Calculated properties

At the DFT-r2SCAN level, FeNi<sub>9</sub>Cu<sub>2</sub> (space group P4/mmm, no. 123) shows an energy above hull of 36 meV/atom, a cohesive energy of 4.54 eV/atom, a states at Fermi level of 0.70 per eV per atom, an unenhanced Sommerfeld coefficient of 19.9 mJ/(mol K²) and a density of 9.16 g/cm³.